Simulation summary

DFT-PBEsol run on Nb5H4S2 (space group I4/mmm) finished: net moment = 0.00 μB/formula unit
r2SCANh run on orthorhombic VCu2KSe4 (space group No. 40) finished: net moment = 0.00 μB/formula unit
revPBE run on orthorhombic Gd2Ba3P4S16 (space group No. 60) (remark: in its own antiferromagnetic order) finished: net moment = 0.00 μB/formula unit
r2SCAN+rVV10 run on InSb-I finished: net moment = 0.00 μB/formula unit
r2SCAN+U run on triclinic Na2Mn2As3O11 (space group No. 1) (remark: the magnetic order is undecided) finished: net moment = 9.0 μB/formula unit
DFT-PBEsol run on tetragonal GaCo2CrC (space group No. 123) finished: net moment = 2.74 μB/formula unit
DFT-HSE06 run on trigonal AlFeNAs (space group No. 156) (remark: not the ground state) finished: net moment = 4.43 μB/formula unit
DFT-HSE06 run on ZnMnSeTe (space group Pm) finished: net moment = 0.00 μB/formula unit
r2SCAN+U run on Fe8O9 (space group P-3) finished: net moment = 0.00 μB/formula unit
DFT-r2SCAN run on Sr4Cd3Tl (space group I4/mmm) finished: net moment = 0.00 μB/formula unit
DFT-r2SCAN run on ScPt2Sn (space group Fm-3m) finished: net moment = 0.00 μB/formula unit
DFT-r2SCAN run on hexagonal Nb3Te4 (space group No. 176) finished: net moment = 0.00 μB/formula unit
DFT-r2SCAN run on cubic AlSc3O6 (space group No. 206) finished: net moment = 0.00 μB/formula unit
r2SCAN+rVV10 run on Cr(NH2)3 (space group P63/m) finished: net moment = 0.00 μB/formula unit
DFT-r2SCAN run on orthorhombic Pt7Fe2 (space group No. 69) (remark: another spin order may be lower) finished: net moment = 9.47 μB/formula unit
PW91 run on Sr2Cu3O4Cl2 (space group I4/mmm) (remark: doubtful) finished: net moment = 0.00 μB/formula unit
DFT-HSE06 run on hexagonal AlYO3 (space group No. 185) finished: net moment = 0.00 μB/formula unit
r2SCAN+rVV10 run on wurtzite GaP (space group No. 186) finished: net moment = 0.00 μB/formula unit
DFT-r2SCAN run on rhombohedral SrLi3NaP2 (space group No. 160) finished: net moment = 0.00 μB/formula unit
DFT-r2SCAN run on Zr3Ti (space group Pm-3m) finished: net moment = 0.00 μB/formula unit
DFT-PBEsol run on cubic Al4Mn8TiTa3 (space group No. 221) (remark: another spin order may be lower) finished: net moment = 8.95 μB/formula unit
HSEsol run on triclinic Ta2MnF12 (space group No. 2) finished: net moment = 5.00 μB/formula unit
r2SCAN+U run on SrNiO3 (space group Pm-3m) finished: net moment = 0.00 μB/formula unit
DFT-r2SCAN run on TiMo2Si (space group P42/mmc) finished: net moment = 0.00 μB/formula unit
vdW-DF2 run on ilmenite FeTiO3 finished: net moment = 4.0 μB/formula unit
DFT-r2SCAN run on monoclinic Pd8Co3 (space group No. 12) finished: net moment = 8.96 μB/formula unit
DFT-PBE run on OsGa2 (space group Fddd) finished: net moment = 0.00 μB/formula unit
DFT-r2SCAN run on ErMo3 (space group P4/nmm) (remark: 4f moments left out) finished: net moment = 0.00 μB/formula unit
DFT-r2SCAN run on tetragonal Sn2Hf (space group No. 123) finished: net moment = 0.00 μB/formula unit
r2SCAN+rVV10 run on orthorhombic TaZrCrC3 (space group No. 44) (remark: another spin order may be lower) finished: net moment = 2.50 μB/formula unit
rev-vdW-DF2 run on tetragonal WO2I2 (space group No. 139) finished: net moment = 0.00 μB/formula unit
DFT-r2SCAN run on monoclinic YSbO4 (space group No. 14) finished: net moment = 0.00 μB/formula unit